Simulation summary

1. Ni₈Zn (space group #139): DFT-r2SCAN E_above_hull 22 meV/atom, E_coh 4.33 eV atom⁻¹, electronic density of states at the Fermi level N(EF) 1.10 per eV per atom, unenhanced Sommerfeld coefficient γ 23.22 mJ/(mol K²), D_calc 9.22 g/cc
2. Ba₆Sr₂Pt (space group #225): DFT-r2SCAN E_above_hull 9 meV/atom, E_coh 2.65 eV atom⁻¹, electronic density of states at the Fermi level N(EF) 0.84 per eV per atom, unenhanced Sommerfeld coefficient γ 17.73 mJ/(mol K²), D_calc 3.77 g/cc, SOC-corrected formation energy -0.249 eV atom⁻¹
3. (10-10) Nb₂Cu₃Al surface (space group #194), 4.3 Å thick: PBEsol+DMFT γ 7.734 mJ/(mol K²)
4. NaCl: DFT-r2SCAN constant-volume heat capacity (Cv, 50 K) 15.0 J/(mol K), constant-volume heat capacity (Cv, 100 K) 34.2 J/(mol K), constant-volume heat capacity (Cv, 200 K) 45.2 J/(mol K), constant-volume heat capacity (Cv, 298 K) 47.6 J/(mol K), constant-volume heat capacity (Cv, 600 K) 49.4 J/(mol K), constant-volume heat capacity (Cv, 1000 K) 49.6 J/(mol K) [measured: heat capacity = 51.4 J/(mol K) (rock salt, 291 K)]